Computed values

[DFT-r2SCAN] ScTi4C4O [P42/m]: shear modulus G = 179 GPa, tensile modulus = 428 GPa
[r2SCAN+rVV10] orthorhombic RbCeMgTe3 [Cmcm]: Mg–Te nearest-neighbor distance = 2.76 angstrom, Ce–Te nearest-neighbor distance = 3.20 angstrom, Rb–Te nearest-neighbor distance = 3.67 angstrom
[ensemble Monte Carlo (on r2SCAN's valleys corrected by HSE06)] orthorhombic PtGeS [Pca2_1] (remark: with couplings borrowed from higher states): electron drift velocity at 100 kV/cm = 0.69 10⁷ cm/s
[DFT-r2SCAN] hexagonal SrPd3Zn2 [P6/mmm]: wavelength of the dip in R(λ) = 620 nm, reflectance at the dip = 56 %
[DFT-r2SCAN] monoclinic SbTe2 [C2/m], on the lattice of AsTe2 (remark: without LO-TO splitting): highest optical phonon frequency at Γ = 167 cm⁻¹
[DFT-r2SCAN] tetragonal YZn4 [I4/mmm]: cell volume per atom = 17.7 Å³ per atom
[r2SCAN+U] tetragonal Mg6CoVO8 [P4/mmm]: effective mass of electrons = 13.00 m₀
[r2SCAN+U] TiV3O8 [Cc]: ratio of bulk modulus to shear modulus = 2.76, longitudinal sound velocity = 8.01 km/s, transverse acoustic velocity = 3.96 km/s, Debye sound velocity vD = 4.45 km/s, characteristic Debye temperature Θ = 585 K, minimum phonon thermal conductivity = 1.7 W/m-K
[DFT-HSE06] anatase TiO2, Al atom occupying a Ti lattice site paired with a vacancy on the O sublattice: total magnetic moment in charge state +2 = 1 μ_B, total magnetic moment in charge state +1 = 0 μ_B
[DFT-r2SCAN] monoclinic Bi2AlS4I [C2/m], +2% biaxial strain in the (001) plane, other dimensions held: optical absorption threshold at 10 per micron = 2.579 eV, optical reflectivity at a wavelength of 589 nm = 30.75 %, n at 589 nm = 3.488, 589 nm extinction coefficient = 0.081, n at 193 nm = 1.406, 193 nm extinction coefficient = 1.296
[DFT-r2SCAN] monoclinic La2W2Si2C [C2/m]: K0 = 123 GPa
[r2SCAN+rVV10] Ho5Bi3 [Pnma]: per-atom electron population of the occupied Ho(5d) states = 2.2, occupied Ho 5d band centre relative to EF = -1.90 eV, per-atom electron population of the occupied Bi(6s) states = 1.6, occupied Bi 6s band centre relative to EF = -11.51 eV, per-atom electron population of the occupied Bi(6p) states = 3.7, occupied Bi 6p band centre relative to EF = -3.12 eV
[r2SCAN+rVV10] trigonal Pd3As2S8 [P-3m1]: shear modulus G = 11.2 GPa, tensile modulus = 28.5 GPa, Poisson's coefficient ν = 0.27, mass per unit volume = 3.93 g/cm³, K = 20.7 GPa, universal elastic anisotropy (AU) = 0.33
[DFT-r2SCAN] rhombohedral BaRuO5 [R-3c]: ratio of bulk modulus to shear modulus = 2.05, longitudinal sound velocity = 3.60 km/s, transverse acoustic velocity = 1.96 km/s, Debye sound velocity vD = 2.18 km/s, characteristic Debye temperature Θ = 255 K, minimum phonon thermal conductivity = 0.64 W/m-K
[DFT-r2SCAN] hexagonal Y2Co3Ru [P6_3/mmc]: Ru-site Vzz = -6.77 ×10²¹ V/m², EFG asymmetry (Ru) = 0.00, Ru quadrupolar coupling magnitude = 75.3 MHz, max. NQR freq. (Ru) = 22.6 MHz
[r2SCAN shifted to the HSE06 gap] Li2Sn(OH)6·2H2O [P21/c]: n∞ = 1.55, high-frequency dielectric constant ε∞ = 2.40, n at 589 nm = 1.56, zero-frequency electronic birefringence Δn(0) = 0.011, 589 nm birefringence = 0.012, νd = 65
[DFT-r2SCAN] monoclinic CsAcZnO3 [P2_1/m]: density of states effective mass for electrons = 0.43 m₀, conduction band effective density of states Nc at room temperature = 7.1e+18 cm^-3, energy of the next conduction band above the lowest one = 1.67 eV, hole mass = 4.0 m₀, hole density-of-states effective mass = 7.9 m₀, 300 K effective density of valence-band states NV = 5.5e+20 cm^-3
[r2SCAN+rVV10] hexagonal Sr3SnN [P6_3/mmc]: cell volume per atom = 29.2 Å³ per atom
[DFT-r2SCAN] triclinic Ra2Os7O18 [P-1]: average volume of radium atoms by Bader partitioning = 25.5 Å^3, average volume of osmium atoms by Bader partitioning = 11.2 Å^3, average volume of oxygen atoms by Bader partitioning = 11.5 Å^3
[DFT-r2SCAN] Y5Sn3S [P63/mcm]: average imaginary part of the interband relative permittivity (800–2500 nm) = 21
[r2SCAN+rVV10] NbC(100) [Fm-3m]/ZnSe2(100) [Pa-3] (remark: this method failed a lab check: work of separation): work of separation (WoS) = 0.83 J/m2
[DFT-r2SCAN] orthorhombic Ca2Mg2AsS2Cl [Imm2]: hole effective mass (harmonic mean over directions) = 0.597 m₀
[vdW-DF-C09] NaCuIn2Se4 [Ama2]: cell volume per atom = 27.1 Å³ per atom
[DD-RSH-CAM] Ca2LaNbO6 [R3], Ca on La's site (remark: further charges may be stable): ε(1+/1-) − Ev = 1.89 eV, Ec − ε(1+/1-) = 4.79 eV